Calculated properties

crystal, space group, theory, unit cell volume [Å³], number of formula units Z
Ca5Ag12Zn2, C2/m, r²SCAN, 809.4, 2